B2 YIn (space group Pm-3m) by DFT (PBEsol) => volume of the unit cell (Z = 1) 50.90 Å³
Fe1 Si2 (space group I4/mcm) by DFT (r2SCAN) (remark: not the ground state) => volume of the unit cell (Z = 4) 146.2 Å³
Hg2SeS (space group P-4m2) by SevenNet-0 (machine-learned potential) => volume of the unit cell 115.7 Å³, number of formula units Z 1
half-Heusler ScPdSb by DFT (r2SCAN) => cell volume V 255.1 Å³, number of formula units Z 4
Zn2SnGeAs4 (space group I-4) by DFT (PBEsol) => unit cell volume 380.0 Å³, number of atoms in the cell 16
Ba1 Cu1 Mg1 (space group P4/nmm) by PET-OMAD-S (machine-learned potential) => volume of the conventional unit cell (Z = 2) 179.5 Å³
Pb1 Sb1 Y2 Zr2 (space group Imma) by DFT (r2SCAN) => unit cell volume 629.6 Å³, number of atoms in the cell 24
Al4 In1 P5 (space group R3m) by SevenNet-l3i5 (machine-learned potential) => cell volume (hexagonal axes) 653.6 Å³, number of formula units Z 3
VZn5 (space group Cmmm) by DFT (r2SCAN) => unit-cell volume (12 atoms) 169.2 Å³
As5 Ga1 In4 (space group R3m) by DFT (r2SCAN) => cell volume V (hexagonal axes, 30 atoms) 821.0 Å³, volume per atom 27.37 Å³
Au11 Ba1 Zn1 (space group C2/m) by DFT (r2SCAN) => unit cell volume (Z = 2) 505.7 Å³
Ba1 Bi2 Zn1 (space group I4/mmm) by DFT (r2SCAN) => unit cell volume 518.2 Å³, number of formula units Z 4
Al3 C5 Zr3 (space group P63/mmc) by SevenNet-0 (machine-learned potential) => unit cell volume 271.8 Å³, number of atoms in the cell 22
F2 Li1 Lu1 O1 (space group Pnma) by DFT (r2SCAN) => unit cell volume 235.2 Å³, number of formula units Z 4, volume per atom 11.76 Å³
Cd1 Hg1 Te2 (space group R3m) by DFT (r2SCAN) => cell volume V (hexagonal axes) 425.4 Å³, number of formula units Z 3
Bi2Hf35Ti11O96 (space group Cm) by DFT (r2SCAN) => unit cell volume 3185 Å³, number of formula units Z 2, volume per atom 11.06 Å³